Simulation summary

According to optPBE-vdW, BeZn2Te3 (Imm2) has a unit cell volume of 329.7 Å³ and a number of atoms in the cell of 12.
At the r²SCAN+rVV10 level, KInSn2S6 (Cm) shows a unit cell volume of 549.2 Å³, a number of atoms in the cell of 20 and a volume per atom of 27.46 Å³.
At the GGA-PBEsol level, Be2PdO4 (Cmmm) shows a unit cell volume of 117.5 Å³ and a number of formula units Z of 2.
According to TM, ZrPtGe (P-6m2) has a unit cell volume (Z = 1) of 50.73 Å³ and a volume per atom of 16.91 Å³.
At the optB88-vdW level, TiWCAs (P-6m2) shows a unit cell volume of 108.4 Å³, a number of atoms in the cell of 8 and a volume per atom of 13.55 Å³.
At the SCAN+rVV10 level, Cd5S2Te3 (I-4m2) shows a unit cell volume of 606.0 Å³ and a number of formula units Z of 2.
According to r²SCAN, FeCo5Al4 (R-3m) has a unit cell volume (hexagonal axes) of 342.0 Å³ and a number of atoms in the cell of 30.
According to HSE, In2BiSe (P4/mmm) has a unit cell volume (Z = 1) of 111.2 Å³ and a volume per atom of 27.79 Å³.
At the r²SCAN level, Sn5Ge2Si3 (Imm2) shows a unit cell volume of 553.5 Å³ and a number of formula units Z of 2.
According to PET-OMAD-S (machine-learned potential), BeZnPb2As4 (I-42m) has a unit cell volume (16 atoms) of 394.3 Å³.
At the r²SCAN level, Y3AgAu2Cu3In3 (Imm2) shows a unit cell volume (24 atoms) of 470.4 Å³ and a volume per atom of 19.60 Å³.
According to r²SCAN, CdGa4Sb4S (R3m) has a unit cell volume (hexagonal axes, 30 atoms) of 846.8 Å³.
According to PET-OMAD-S (machine-learned potential), PtAg2Au (P4/mmm) has a unit cell volume (4 atoms) of 64.66 Å³ and a volume per atom of 16.16 Å³.
At the r²SCAN+rVV10 level, ZnMn2SiS5 (Pmn21) shows a unit cell volume (Z = 8) of 1433 Å³ and a volume per atom of 19.90 Å³.
According to LDA, RuIr5 (Cmmm) has a unit cell volume of 163.8 Å³, a number of formula units Z of 2 and a volume per atom of 13.65 Å³.
According to r²SCAN, Ni2B (dinickel boride) (P63/mmc) has a unit cell volume of 54.51 Å³, a number of formula units Z of 2 and a volume per atom of 9.084 Å³.
At the GGA-PBEsol level, NbRu (R-3m) shows a unit cell volume (hexagonal axes) of 92.61 Å³ and a number of atoms in the cell of 6.
According to r²SCAN+rVV10, YBi5 (Cmmm) has a unit cell volume of 365.4 Å³ and a number of atoms in the cell of 12.
According to r²SCAN, Li2PdTl (F-43m) has a unit cell volume (16 atoms) of 265.9 Å³ and a volume per atom of 16.62 Å³.
According to r²SCAN, In3Ga2AsSb4 (Imm2) has a unit cell volume (20 atoms) of 625.7 Å³.
At the r²SCAN level, Au2InGa3 (P-4m2) shows a unit cell volume of 121.3 Å³ and a number of formula units Z of 1.
At the r²SCAN level, K6HfF12 (R-3) shows a unit cell volume (hexagonal axes, 57 atoms) of 1097 Å³.
According to r²SCAN, Sc3NbC2O2 (P4/mmm) has a unit cell volume (Z = 1) of 91.52 Å³ and a volume per atom of 11.44 Å³.
According to PET-OMat-S (machine-learned potential), HfPt5Pb2 (I4/mmm) has a unit cell volume of 298.2 Å³, a number of atoms in the cell of 16 and a volume per atom of 18.64 Å³.